formula, space group, method, result
Sc6Rh5Al7, P63/mcm, r²SCAN, states at the Fermi level per eV per atom of its element (Sc 3d) 0.67; states at the Fermi level per eV per atom of its element (Rh 4d) 0.25; states at the Fermi level per eV per atom of its element (Al 3p) 0.38
monoclinic Pd4Au5Bi, C2/m, r²SCAN, states at the Fermi level per eV per atom of its element (Pd 4d) 0.27; states at the Fermi level per eV per atom of its element (Au 5d) 0.094; states at the Fermi level per eV per atom of its element (Bi 6s) 0.062; states at the Fermi level per eV per atom of its element (Bi 6p) 0.45
tetragonal Mg4Pd5Pt4, I4/m, r²SCAN, states at the Fermi level per eV per atom of its element (Pd 4d) 0.55; states at the Fermi level per eV per atom of its element (Pt 5d) 0.61
tetragonal Pd3Ga, P4/mbm, r²SCAN, states at the Fermi level per eV per atom of its element (Pd 4d) 0.39; states at the Fermi level per eV per atom of its element (Ga 4s) 0.14; states at the Fermi level per eV per atom of its element (Ga 4p) 0.18
tetragonal Zn5Ga8Al, I-4, r²SCAN, states at the Fermi level per eV per atom of its element (Zn 3d) 0.009; states at the Fermi level per eV per atom of its element (Ga 4s) 0.10; states at the Fermi level per eV per atom of its element (Ga 4p) 0.25; states at the Fermi level per eV per atom of its element (Al 3p) 0.23
orthorhombic Y3Ag3In8, Immm, r²SCAN, states at the Fermi level per eV per atom of its element (Y 4d) 0.82; states at the Fermi level per eV per atom of its element (Ag 4d) 0.062; states at the Fermi level per eV per atom of its element (In 5s) 0.045; states at the Fermi level per eV per atom of its element (In 5p) 0.20
orthorhombic Sc2Pt4GeSi, Amm2, r²SCAN, states at the Fermi level per eV per atom of its element (Sc 3d) 0.34; states at the Fermi level per eV per atom of its element (Pt 5d) 0.15; states at the Fermi level per eV per atom of its element (Ge 4s) 0.019; states at the Fermi level per eV per atom of its element (Ge 4p) 0.29; states at the Fermi level per eV per atom of its element (Si 3p) 0.28
tetragonal Sr2MgZn7, P-4m2, r²SCAN, states at the Fermi level per eV per atom of its element (Sr 4d) 0.96; states at the Fermi level per eV per atom of its element (Zn 3d) 0.007